Computed values

beta-tungsten monoboride by Eliashberg theory (on r2SCAN's linear response, with PBEsol's spin-orbit correction) => clean-limit coherence length (r2SCAN, with any SOC correction) 92 nm, product λ⟨ω²⟩ of EPC constant and mean square phonon frequency in r2SCAN, with any SOC correction 901 meV², ω_log (r2SCAN, with any SOC correction) 23.5 meV